Calculated properties

At the r2SCAN+rVV10 with HSE06 band edges level, a LaSn3(110) contact to As2Se3(010) (remark: this method failed a lab check: a barrier's change between two metals on one substrate) shows an n-type SBH of 0.99 eV and a p-type SBH of 0.98 eV.

According to r2SCAN+rVV10 with HSE06 band edges, a ScAl3(100) contact to HgF2(110), fit 3 (remark: this method failed a lab check: a barrier's change between two metals on one substrate) has an n-type SBH of -0.329 eV and a p-type SBH of 2.81 eV.

According to r2SCAN+rVV10 with HSE06 band edges, the SnO2(100)–CuAu(101) interface has an n-type SBH of -0.25 eV.

At the r2SCAN+rVV10 with HSE06 band edges level, the tetragonal zirconia-type HfO2(001)–Sn(100) interface shows an n-type SBH of 1.62 eV.

According to r2SCAN with HSE06 band edges, the WN–4H-SiC(0001) interface (remark: this method failed its lab check) has an n-type SBH of 1.30 eV and a p-type SBH of 1.84 eV. Measurements on WN on SiC (4H) find a Schottky barrier for electrons of 0.91 eV (n-type, before anneal).

At the r2SCAN with HSE06 band edges level, the TiGe2–InAs(110) interface (remark: this method failed a lab check: a barrier's change between two contacts on one III–V crystal; this method failed a lab check: a barrier's change between two nitrides or other such compounds on Si or Ge) shows an n-type SBH of -0.58 eV and a p-type SBH of 0.83 eV.

At the r2SCAN+rVV10 with HSE06 band edges level, a Ta2N(11-2-1) contact to cubic CdS(110) (remark: this method failed a lab check: a barrier's change between two metals on one substrate) shows an n-type SBH of -0.108 eV and a p-type SBH of 2.22 eV.

At the r2SCAN+rVV10 with HSE06 band edges level, a hexagonal C(0001) contact to K2S(111) (remark: this method failed a lab check: a barrier's change between two metals on one substrate) shows an n-type SBH of 2.80 eV and a p-type SBH of 0.560 eV.

At the r2SCAN with HSE06 band edges level, the MoAl5–diamond(111) interface (remark: this method failed its lab check) shows an n-type SBH of 4.35 eV and a p-type SBH of 0.95 eV.